Calculated properties

We ran HSE06 on Ga on Al's site next to N on O's site in alpha-Al2O3 in R-3c and found that its (−/0) CTL above the VBM is 2.71 eV and its (−/0) CTL below the CBM is 5.39 eV.
We ran DD-RSH-CAM on phosphorus on the silicon site (P$_\text{Si}$) in MgSi$_{2}$B$_{12}$ in Pnma, No. 62 (site 4c at 0.42 0.25 0.1) and found that its (0/+) CTL above the VBM is 2.65 eV and its (0/+) CTL below the CBM is 0.09 eV.
When a vacancy on the hydrogen sublattice (V$_\text{H}$) in C$_{13}$H$_{20}$N$_{2}$O in P$\bar{1}$, No. 2 (site 2i at 0.09 0.23 0.51) is calculated with r²SCAN+rVV10 with HSE06 band edges, the (0/+) CTL above the VBM is 0.71 eV, the (0/+) CTL below the CBM is 4.58 eV, the (−/0) CTL above the VBM is 3.90 eV and the (−/0) CTL below the CBM is 1.38 eV.
We ran HSE06 on a copper self-interstitial (Cu$_\text{i}$) in Cu$_{4}$Zr$_{7}$S$_{16}$ in R3m, No. 160 and found that its (0/+) CTL above the VBM is 1.09 eV and its (0/+) CTL below the CBM is 0.00 eV.
When Zn on K's site in KZn4P3 in R-3m is calculated with HSE06, the (−/+) CTL above the VBM is 0.80 eV and the (−/+) CTL below the CBM is 0.39 eV.
When In on Cu's site in Cu2HgIn2S5 in Cm (site 2a at 0 0 0) is calculated with HSE06 (remark: further charges may be stable), the (+/2+) CTL above the VBM is 0.72 eV, the (+/2+) CTL below the CBM is 0.02 eV, the (0/+) CTL above the VBM is 0.74 eV and the (0/+) CTL below the CBM is 0.00 eV.
When carbon on the oxygen site (C$_\text{O}$) in V$_{2}$Te$_{2}$O$_{9}$ in P2$_{1}$/c, No. 14 (site 4e at 0.19 0.64 0.95) is calculated with HSE06, the (3+/4+) CTL above the VBM is 2.28 eV, the (3+/4+) CTL below the CBM is 0.96 eV, the (0/+) CTL above the VBM is 2.70 eV, the (0/+) CTL below the CBM is 0.53 eV, the (2−/0) CTL above the VBM is 2.81 eV and the (2−/0) CTL below the CBM is 0.42 eV.
When a vacancy on the sulfur sublattice (V$_\text{S}$) in La$_{3}$ONS$_{2}$ in C2/m, No. 12 (site 4i at 0.37 0 0.52) is calculated with HSE06 (remark: further charges may be stable), the (+/2+) CTL above the VBM is 1.73 eV, the (+/2+) CTL below the CBM is 1.20 eV, the (0/+) CTL above the VBM is 2.64 eV and the (0/+) CTL below the CBM is 0.28 eV.
When P vacancy in MgP4 in P21/c (site 4e at 0.4 0.61 0.1) is calculated with r²SCAN with HSE06 band edges, the (0/+) CTL above the VBM is 0.63 eV, the (0/+) CTL below the CBM is 0.58 eV, the (−/0) CTL above the VBM is 0.88 eV and the (−/0) CTL below the CBM is 0.33 eV.
When niobium on the titanium site (Nb$_\text{Ti}$) in MgTi$_{2}$O$_{2}$(PO$_{4}$)$_{2}$ in P2$_{1}$/c, No. 14 is calculated with DD-RSH-CAM, the (0/+) CTL above the VBM is 4.71 eV and the (0/+) CTL below the CBM is 2.44 eV.
We ran HSE06 on germanium on the boron site (Ge$_\text{B}$) in Mg$_{2}$B$_{2}$O$_{5}$ in P$\bar{1}$, No. 2 (site 2i at 0.16 0.12 0.83) and found that its (−/+) CTL above the VBM is 3.76 eV and its (−/+) CTL below the CBM is 3.42 eV.
When a niobium–vacancy defect pair (Nb$_\text{Zr}$–V$_\text{O}$) in baddeleyite (ZrO$_{2}$) is calculated with HSE06, the (−/0) CTL above the VBM is 4.53 eV, the (−/0) CTL below the CBM is 0.68 eV, the (2−/−) CTL above the VBM is 5.14 eV, the (2−/−) CTL below the CBM is 0.07 eV, the (3−/2−) CTL above the VBM is 5.19 eV and the (3−/2−) CTL below the CBM is 0.01 eV.
When N on S's site in AgZn2InS4 in I-42m is calculated with DD-RSH-CAM, the (−/0) CTL above the VBM is 1.05 eV and the (−/0) CTL below the CBM is 1.70 eV.
When Sr on Ag's site in CaAgP in P-62m is calculated with HSE06, the (0/+) CTL above the VBM is 0.15 eV and the (0/+) CTL below the CBM is 0.00 eV.
We ran HSE06 on iodine on the tellurium site (I$_\text{Te}$) in wurtzite ZnTe (remark: further charges may be stable) and found that its (−/+) CTL above the VBM is 2.24 eV and its (−/+) CTL below the CBM is 0.11 eV.
When F on O's site in AsO2 in Pnma (site 4c at 0.41 0.25 0.44) is calculated with HSE06, the (−/+) CTL above the VBM is 2.83 eV and the (−/+) CTL below the CBM is 2.70 eV.